Calculated properties

Task: estimate the GW (G0W0 from r2SCAN) result for S₅SeSn₃ (R3) (uniaxial [112̄0] strain of -1.5%).
Answer: calculated minimum vertical band gap 2.390 eV

Q: What does HSE06 give for stannite-type CdCu₂SiTe₄ (-4.5% biaxial strain in (100), no Poisson relaxation)?
A: The calculated minimum vertical band gap is 1.471 eV.

Q: What does HSE06+D3(BJ) give for SnPt3S3Se5 (Pm) (+2% biaxial strain in the (001) plane, other dimensions held)?
A: The calculated minimum vertical band gap is 1.231 eV.

Task: estimate the HSE06 result for La₄O₄STe (Cmmm) (+0.8% isotropic strain within the (100) plane).
Answer: calculated minimum vertical band gap 3.375 eV

Q: What does r2SCAN+D3(BJ)-ATM give for AgCd₂InS₄ (I4̄2m) (-4.5% isotropic strain within the (001) plane)?
A: The calculated minimum vertical band gap is 1.108 eV.

Q: What does PBEsol0 give for Cu₂GeSe₃TeZn (Cm)?
A: The calculated minimum vertical band gap is 1.180 eV.

Task: estimate the HSE06 result for Ag2CdSnTeS2Se (Cm) (+2.4% uniaxial strain along [010]).
Answer: calculated minimum vertical band gap 0.817 eV, ΔE vs. the undeformed cell 2.132 meV/atom and uniaxial stress (tension positive) 1.056 GPa

Task: estimate the rSCAN result for Ge2H12Ga2N2 (P21/c).
Answer: calculated minimum vertical band gap 4.024 eV